Simulation summary

formula  symmetry  theory  remark  total spin moment per formula unit [μB]
intermetallic MnCo4In  P6_3mc, hexagonal  PBE  another spin order may be lower  9.50